Calculated properties

| Formula | Space group | Functional | Remark | Magnetic moment [μB/formula unit] |
|---|---|---|---|---|
| FeMnNi | Fmm2 | PBEsol | - | 0.00 |
| tetragonal ETO | - | r²SCAN | - | 0.00 |
| Sr$_7$Bi$_2$Sn$_{23}$O$_{32}$ | P1 | HSE06 | - | 0.00 |
| Pd$_3$Zn$_{23}$ | P$\bar{6}$ | r²SCAN | - | 0.00 |
| Mg7Sn | P-6m2 | r²SCAN | - | 0.00 |
| Ni$_3$GeN | Cmcm | PBEsol | - | 0.00 |
| Cu$_7$CdIn$_8$Te$_{16}$ | I$\bar{4}$ | HSEsol | - | 0.00 |
| Li2MnF6 | P321 | r2SCAN+U | the magnetic order is undecided | 3.00 |
| LiVF$_4$ | Cmmm | PBEsol | another spin order may be lower | 2.00 |
| W2Si3P6Se | P3m1 | rev-vdW-DF2 | - | 0.00 |
| MoBr$_4$ (molybdenum tetrabromide) | C2/m | rVV10 | another spin order may be lower | 0.99 |
| CsCH$_3$ | P6$_3$mc | r²SCAN | - | 0.00 |
| LaIn$_5$ | Immm | r²SCAN | - | 0.00 |
| Bi$_3$Sc$_3$Mo$_2$Se$_{10}$S$_3$ | P312 | HSE06+D3 | - | 0.00 |
| YMnFeO$_4$ | R3m | r2SCAN+U | - | 0.00 |
| WTe$_2$ (tungsten ditelluride) | Pmn2$_1$ | rVV10 | - | 0.00 |
| Fe8Cu | I4/mmm | r²SCAN | - | 21.76 |
| BaSiO$_3$ (barium metasilicate) | C2/c | r²SCAN | - | 0.00 |
| CuPd$_2$O$_3$ | Cccm | r2SCAN+U | - | 0.00 |
| SrCaS2 | R-3m | r2SCAN+rVV10 | - | 0.00 |
| DyBr$_2$Cl | C2/m | r2SCAN+rVV10 | 4f moments left out | 0.00 |
| AuOCl | R-3 | r2SCAN+rVV10 | - | 0.00 |
| LaAlH$_6$ | R$\bar{3}$m | r²SCAN | - | 0.00 |
| FeMnO3 | R-3 | HSE06 | - | 1.0 |